DFT results

crystal; space group; system; functional; remark; result
amorphous Ge5Se50Te45; -; -; r2SCAN+rVV10; "a learned potential made the glass; this method failed its lab check; its conductivities tend to be low"; "Allen–Feldman thermal conductivity κ_AF at 300 K 0.133 W m-1 K-1; D_th at 300 K 0.111 mm²/s"
orthorhombic TlCdZrF₇; Cmcm; -; r2SCAN meta-GGA; -; "mean Bader charge on thallium atoms 0.92 e; mean Bader charge on cadmium atoms 1.56 e; mean Bader charge on zirconium atoms 2.88 e; mean Bader charge on fluorine atoms -0.77 e"
orthorhombic SnS(100) covered by cubic CaF₂(111); -; -; r2SCAN+rVV10; -; "ideal work of separation 0.26 J/m²; closest atomic contact across the interface 2.84 Å; interface dipole Δ -0.09 eV"
monoclinic Sc₈RuIr₂; C2/m; -; r2SCAN meta-GGA; -; "Sc 3d projected DOS at the Fermi level (states/eV per Sc atom) 1.05; Ru 4d projected DOS at the Fermi level (states/eV per Ru atom) 0.20; Ir 5d projected DOS at the Fermi level (states/eV per Ir atom) 0.30"
orthorhombic TiV₂CrN₄; Imma; Imma order with 46% unlike pairs; PBEsol+DMFT; -; "max. long-lived d moment (PM state) 2.197 μB; maximum instantaneous local moment of a d shell 2.621 μB"
chalcopyrite CuGaTe2; I-42d; -; r2SCAN+rVV10 shifted to the HSE06 gap; -; "calculated excess of the optical onset over the energy gap 0.07 eV; absorption threshold for vertical transitions at α = 10 μm⁻¹ 2.17 eV; α_dir(589 nm) 7.5 per μm; maximum theoretical PV efficiency for a 0.5-micrometer-thick absorber (direct absorption only) 30.7 %"
rhombohedral Li₄NCl; R-3m; -; r2SCAN shifted to the HSE06 gap; -; "absorption threshold for vertical transitions at α = 1 μm⁻¹ 3.08 eV; calculated excess of the optical onset over the energy gap 0.25 eV; absorption threshold for vertical transitions at α = 10 μm⁻¹ 3.83 eV; α_dir(589 nm) 0.00 per μm; maximum theoretical PV efficiency for a 0.5-micrometer-thick absorber (direct absorption only) 3.2 %"
tetragonal HfGeMoO₆; P4₂nm; -; HSE06 hybrid DFT; -; calculated smallest direct gap 1.85 eV
cubic CaPo; Fm-3m; -; r2SCAN meta-GGA; -; E_f -1.64 eV/atom
1T-NbS₂; -; -; rev-vdW-DF2; -; electronic density of states near the Fermi level (within about 0.4 eV) 0.528 states/eV per atom
tetragonal Mg₄Ir₂Au; I4/mmm; -; r2SCAN meta-GGA; -; "L* (CIELAB colour) 77; CIE a* 1; CIE 1976 b* coordinate 0.00; chroma (C*_ab) 1"
DyPtAu; Cmcm; (130) surface; r2SCAN meta-GGA; -; workfunction 3.85 eV
(011)-oriented orthorhombic K₃AsS₄ surface; Pnma; outermost layer S, subsurface KS; r2SCAN+rVV10; -; outward shift δz of outer S atoms with respect to mid-slab -0.05 Å
trigonal Hf₂Rh₃Al; P-3m1; -; r2SCAN meta-GGA; -; E_f -0.99 eV/atom
tetragonal TiMo₂Fe₂Ru₄Zn₂Sb; I4/mmm; -; r2SCAN meta-GGA; -; "largest atom-resolved magnetic moment 2.00 μB; volume magnetization μ_0M 0.00 T; abs(P(E_F)) 0.00 %; lowest energy among non-FM spin configurations, referenced to FM -13 meV per magnetic atom"
CdGa4Sb4Se; R3m; Sb vacancy, site 3a at 0 0 0.95; r2SCAN+rVV10 with HSE06 band edges; further charges may be stable; "no. of unpaired e⁻ (charge 0) 1; no. of unpaired e⁻ (charge -1) 0.00; no. of unpaired e⁻ (charge -2) 1"
trigonal SrAl₂Si₂O₈; P-3c1; -; r2SCAN meta-GGA; -; "mean force-constant self-term for Sr 89 N/m; mean force-constant self-term for Al 477 N/m; mean force-constant self-term for Si 776 N/m; mean force-constant self-term for O 345 N/m"
(100)-oriented CsCl-type HfRu surface; -; outermost layer a half layer of Ru, subsurface Hf; r2SCAN meta-GGA; -; workfunction 3.24 eV
TaMo3Se6Te2; Cm; neutral Te vacancy (next to 1 Mo and 2 Ta), 24-atom cell; HSEsol; doubtful: the average over energy may be far from the value at the Fermi level itself, and can even change the other way; electronic density of states near the Fermi level (within about 0.4 eV) 0.099 states/eV per atom
Zn4MnTe4Se; I-4; -; r2SCAN+rVV10; -; "minimum zinc–selenium bond distance d_min 2.47 Å; minimum zinc–tellurium bond distance d_min 2.63 Å; minimum manganese–tellurium bond distance d_min 2.70 Å"
TiCuSn4; P4/mcc; -; r2SCAN meta-GGA; -; magnetic moment per atom 0.19 μ_B/atom
SrSi7N10; Pc; -; r2SCAN + SOC; -; "VB spin splitting 0.00 meV; conduction band spin-splitting energy 0.00 meV"
hexagonal Sc₁₀As₃Te₃; P-62m; -; DFT (PBEsol); -; bulk modulus B_0 87 GPa
orthorhombic ordered In₀.₅Ga₀.₅BN₂; Amm2; +2.4% uniaxial strain along [010]; TASK; -; calculated lowest direct bandgap 2.627 eV